crystal & symmetry & theory & result \\
\hline
rhombohedral magnesium scandium selenide (MgSc2Se4) & R-3m & HSE06+D3 & atomic volume 27.7 A^3/atom \\
orthorhombic V-Zn compound VZn & Cmme & r2SCAN & Bader partial charge averaged over V sites 0.29 e; Bader partial charge averaged over Zn sites -0.29 e \\
monoclinic barium neodymium niobium oxide (Ba2NdNbO6) & C2/m & r2SCAN & O 2p electron count per atom (filled states) 5.0; mean energy of the filled oxygen 2p states measured from the valence band edge -1.47 eV \\
orthorhombic Y4SiCSb & Cmcm & r2SCAN & principal EFG component Vzz at the Si site -2.20 ×10²¹ V/m²; Si-site field-gradient asymmetry parameter 0.04; principal EFG component Vzz at the C site 0.98 ×10²¹ V/m²; C-site field-gradient asymmetry parameter 0.02; principal EFG component Vzz at the Sb site -10.0 ×10²¹ V/m²; Sb-site field-gradient asymmetry parameter 0.13 \\